DFT results

We ran r2SCAN+rVV10 on metacinnabar (mercury sulfide) and found that its mean phonon frequency is 147 cm-1, its Debye temperature of the mean phonon frequency is 281 K, its widest phonon gap is 66 cm-1, its zero point energy is 27.3 meV/atom and its isochoric specific heat at 298 K is 0.202 J/(g K). Experiment gives HgS (phase not stated) a Debye temperature of 152 K (calorimetric, extrapolated to 0 K).

We ran r2SCAN on tetragonal HoRhIn$_5$ [P4/mmm] and found that its phonon energy below which half of the resistivity at 77 K lies is 10 meV.

We ran r2SCAN on monoclinic Co$_3$Ir$_2$ [P2/c] and found that its states at Fermi level with spin-orbit coupling is 0.87 per eV per atom and its cohesive energy with spin-orbit coupling is 5.27 eV/atom.

We ran r2SCAN+rVV10 on a (110) slab of Th3P4-type La$_3$Te$_4$ (outermost layer La, subsurface Te) and found that its work function is 2.45 eV.

We ran r2SCAN+U on CoAs2Te2O10 [P-1] and found that its sizes of spin moments (with spin-orbit coupling, Co) is 2.59 μB.

When BaSrPb4As4 [P2/m] is calculated with r2SCAN+rVV10, the volume is 30.8 Å³ per atom.

When orthorhombic Li$_3$Sr$_2$NbN$_4$ [Pnnm] is calculated with r2SCAN, the field gradient Vzz (Nb) is 6.48 ×10²¹ V/m², the field gradient's asymmetry (Nb) is 0.03, the quadrupole coupling size (Nb) is 50.1 MHz and the highest NQR line (Nb) is 8.36 MHz.

When rhombohedral BaSrBiSbO$_6$ [R3] is calculated with r2SCAN, the quadrupole coupling size (Sr) is 33.7 MHz, the highest NQR line (Sr) is 5.61 MHz, the field gradient Vzz (Bi) is 1.01 ×10²¹ V/m², the field gradient's asymmetry (Bi) is 0.00, the quadrupole coupling size (Bi) is 10.3 MHz and the highest NQR line (Bi) is 1.71 MHz.

When K2CdBr2F2 [I4/mmm] is calculated with r2SCAN+rVV10, the field gradient Vzz (K) is 0.97 ×10²¹ V/m², the field gradient's asymmetry (K) is 0.00, the quadrupole coupling size (K) is 1.42 MHz, the highest NQR line (K) is 0.708 MHz, the field gradient Vzz (Cd) is -3.14 ×10²¹ V/m² and the field gradient's asymmetry (Cd) is 0.00.

We ran r2SCAN with spin–orbit coupling on monoclinic CaP$_4$ [P2$_1$/c] and found that its valence spin splitting is 0.00 meV, its valence spin splitting coefficient α is 0.00 eV Å, its conduction spin splitting is 0.00 meV and its conduction spin splitting coefficient α is 0.00 eV Å.

We ran r2SCAN on orthorhombic MgV$_2$S$_4$ [Pnnm] and found that its net magnetic moment is 0.00 μB per atom.

We ran sX-LDA on LiTaRhTl [F-43m] and found that its mean electron effective mass is 1.83 electron masses.